Calculations on CrSn (#146) (double counting: fixed, bands: r2scan, kelvin: 600) with r2SCAN+DMFT at 600 K with a fixed double counting, paramagnetic yield a gap in the paramagnetic DMFT spectral function of 0.0 eV, a DMFT persistent local moment of 4.00 μ_B and an equal-time local moment from DMFT of 4.15 μ_B.
With r2SCAN+DMFT at 600 K with a fixed double counting, paramagnetic, we obtain for Co$_9$Si$_4$B$_2$ (#121) (double counting: fixed, kelvin: 600) a gap in the paramagnetic DMFT spectral function of 0.0 eV.
With r2SCAN+DMFT at 600 K with a fixed double counting, paramagnetic, we obtain for TiTaMo (#12) a gap in the paramagnetic DMFT spectral function of 0.0 eV, a m*/m$_{band}$ (DMFT) of 1.09, a Sommerfeld parameter γ per f.u. in dynamical mean-field theory (DMFT) of 6.7 mJ/(mol K²), a largest equal-time local moment along one axis in DMFT of 1.69 μ_B and a largest dynamically screened local magnetic moment along a single axis in the paramagnetic phase (DMFT) of 0.12 μ_B.
When Mn2Al3 (phase not stated) is measured, the band gap is 0 eV (metallic, no gap). Calculations on Mn$_2$Al$_3$ (#213) with PBEsol+DMFT at 600 K with a fixed double counting, paramagnetic yield a gap in the paramagnetic DMFT spectral function of 0.0 eV, a m*/m$_{band}$ (DMFT) of 1.94, a Sommerfeld parameter γ per f.u. in dynamical mean-field theory (DMFT) of 11.8 mJ/(mol K²), a largest equal-time local moment along one axis in DMFT of 2.28 μ_B and a largest dynamically screened local magnetic moment along a single axis in the paramagnetic phase (DMFT) of 1.00 μ_B.
Calculations on Mn5Ga3 (Cmmm) with PBEsol+DMFT at 600 K with a fixed double counting, paramagnetic yield a gap in the paramagnetic DMFT spectral function of 0.0 eV, a largest equal-time local moment along one axis in DMFT of 3.47 μ_B and a largest dynamically screened local magnetic moment along a single axis in the paramagnetic phase (DMFT) of 3.23 μ_B.
Calculations on HfTiMn$_3$SiH$_3$ (#160) (double counting: fixed, bands: r2scan, kelvin: 600) with r2SCAN+DMFT at 600 K with a fixed double counting, paramagnetic yield a gap in the paramagnetic DMFT spectral function of 0.0 eV, a largest dynamically screened local magnetic moment along a single axis in the paramagnetic phase (DMFT) of 0.84 μ_B and a largest equal-time local moment along one axis in DMFT of 2.07 μ_B.
Calculations on TmFe2Te4 (P-3m1) (double counting: fixed, bands: pbesol, kelvin: 600) with PBEsol+DMFT at 600 K with a fixed double counting, paramagnetic (remark: 4f levels left out; 4f moments left out) yield a gap in the paramagnetic DMFT spectral function of 0.0 eV, a largest dynamically screened local magnetic moment along a single axis in the paramagnetic phase (DMFT) of 2.93 μ_B and a largest equal-time local moment along one axis in DMFT of 3.06 μ_B.
Calculations on V$_7$Mn$_8$Si (#166) with PBEsol+DMFT at 600 K with a fixed double counting, paramagnetic yield a gap in the paramagnetic DMFT spectral function of 0.0 eV, a m*/m$_{band}$ (DMFT) of 1.46, a Sommerfeld parameter γ per f.u. in dynamical mean-field theory (DMFT) of 52.8 mJ/(mol K²), a largest equal-time local moment along one axis in DMFT of 2.04 μ_B and a largest dynamically screened local magnetic moment along a single axis in the paramagnetic phase (DMFT) of 0.37 μ_B.